Q: What does r2SCAN meta-GGA give for MnFe2GaN (C2/m)?
A: The EFG V_zz (Mn) is -6.72 ×10²¹ V/m², the EFG asymmetry parameter η at the Mn site is 0.21, the Mn NQCC (absolute value) is 53.7 MHz, the position of the highest-frequency peak in the manganese NQR spectrum is 16.0 MHz, the EFG V_zz (Fe) is -5.23 ×10²¹ V/m² and the EFG asymmetry parameter η at the Fe site is 0.30.

Task: estimate the r2SCAN meta-GGA result for monoclinic BaCaIn2AsP (#12).
Answer: hole conductivity effective mass (directional harmonic mean) 0.353 m0

Task: estimate the r2SCAN meta-GGA result for cubic Li2CdPb (#225).
Answer: elastic constant C11 40.8 GPa, elastic constant C12 33.9 GPa and elastic constant C44 34.8 GPa

Q: What does r²SCAN+rVV10 give for triclinic C17H18O (#2)?
A: The ΔE_hull is 127 meV per atom, the energy of cohesion is 4.99 eV/atom and the density is 1.27 g/cm³.

Q: What does vdW-DF give for a neutral N vacancy (V_N) (site 1 of 5) in monoclinic Al2B4N5As (#8) (supercell of 24 atoms)?
A: The calculated energy separation between the highest filled and lowest empty states is 0.000 eV.

Q: What does r²SCAN+SOC give for cubic K2Pt (#225) (remark: The undoped crystal's own electrons and holes change the coefficient by 10 μV/K or more up to 10¹⁸ per cm³ at 600 K and up to 10²⁰ at 900 K, and the second set's often at heavier doping and lower temperature too. Those values, of which some even have their sign reversed, hang on the gap, and on giving electrons and holes the same relaxation time. HSE06 gives these bands a gap of 1.79 eV; The holes are so heavy that they may hop rather than move in bands, which the calculation assumes)?
A: The Seebeck coefficient S (undoped, DOS scattering, 900 K) is -599 uV/K.

Task: estimate the r2SCAN meta-GGA result for hexagonal LaNi6Ge4 (#187).
Answer: Re ε_r at 633 nm wavelength -0.79 and imaginary permittivity ε″ at 633 nm 18

Task: estimate the DFT (PBEsol) result for tetragonal Ba2ScO3F (#129).
Answer: wavenumber of the lowest-lying optical phonon at the Brillouin zone centre (negative if imaginary) 45.20 cm^-1

Task: estimate the r2SCAN meta-GGA result for rhombohedral Ti(SO4)2 (titanium(IV) sulfate) (#146).
Answer: G-modulus 25.7 GPa, Young's modulus E 65.3 GPa, negative ratio of transverse to axial strain 0.27, density 2.69 g/cm³, hydrostatic bulk modulus 46.5 GPa and universal anisotropy index A^U 0.94

Q: What does r²SCAN+rVV10 give for CrTe5 (P2/m)?
A: The density of states at the Fermi level is 0.22 per eV per atom.

Task: estimate the DFT (PBEsol) result for CrPt (P4/mmm).
Answer: average DOS within approximately ±0.4 eV of the Fermi level 0.949 states/eV per atom and maximum atom-resolved spin moment 1.777 μ_B
As measured, CrPt (CuAuI type, P4/mmm) has an ordered moment of 2.24 μB (for Cr, 300 K, atomically ordered).

Task: estimate the HSE06 hybrid DFT result for orthorhombic Ag2ScInS4 (#74).
Answer: heat of formation -0.90 eV/atom